First-principles data

Within HSE06 hybrid DFT, Ag3VTe4 (space group P-43m) is found to have a volume of the conventional unit cell (8 atoms) of 274.1 Å³.
Within r2SCAN meta-GGA, La4Co2Cu5Si8 (space group P-42m) is found to have a volume of the conventional unit cell of 335.7 Å³ and a number of formula units Z of 1.
Ba2PdCrO6 (space group P-3m1) was studied in r2SCAN meta-GGA, where its volume of the conventional unit cell (10 atoms) equals 141.7 Å³.
SmSc(BO3)2 (space group R-3) was studied in r2SCAN meta-GGA, where its volume of the conventional unit cell (hexagonal axes) equals 339.0 Å³ and its number of formula units Z equals 3.
Within DFT (PBE), C14 zirconium dialuminide (space group P63/mmc) is found to have a volume of the conventional unit cell (Z = 4) of 212.9 Å³.
Ba16Pt3Ag5 (space group Cm) was studied in r2SCAN meta-GGA, where its volume of the conventional unit cell equals 2377 Å³, its number of atoms in the cell equals 48 and its volume per atom equals 49.53 Å³.
AuF (space group I41/amd) was studied in PET-OMAD-S (machine-learned potential), where its volume of the conventional unit cell (16 atoms) equals 295.0 Å³ and its volume per atom equals 18.44 Å³.
Within r2SCAN meta-GGA, KCd2Zn2As3 (space group R-3m) is found to have a volume of the conventional unit cell (hexagonal axes) of 586.2 Å³, a number of formula units Z of 3 and a volume per atom of 24.43 Å³.
RhCu (space group P-6m2) was studied in DFT (PBE), where its volume of the conventional unit cell (Z = 1) equals 26.60 Å³.
Ga5AlAs5Sb (space group P3m1) was studied in optB88-vdW, where its volume of the conventional unit cell (Z = 1) equals 301.1 Å³.
Ba3Ir4Tl4 (space group I-43m) was studied in r2SCAN meta-GGA, where its volume of the conventional unit cell equals 589.6 Å³ and its number of atoms in the cell equals 22.
Fe9PtPd2 (space group Cmmm) was studied in EAM (force field), where its volume of the conventional unit cell equals 298.2 Å³ and its number of atoms in the cell equals 24.
Within HSE06 hybrid DFT, SrCaAu2Zn (space group Imm2) is found to have a volume of the conventional unit cell (10 atoms) of 252.3 Å³.
Within r2SCAN meta-GGA, Sc4MgAg (space group P4/mmm) is found to have a volume of the conventional unit cell (Z = 1) of 138.0 Å³.
sodium yttrium fluoride (space group P3) was studied in r2SCAN meta-GGA, where its volume of the conventional unit cell equals 216.4 Å³, its number of formula units Z equals 3 and its volume per atom equals 12.02 Å³.
Within r2SCAN+rVV10, V3ZnC2 (space group P63/mmc) is found to have a volume of the conventional unit cell (12 atoms) of 129.8 Å³.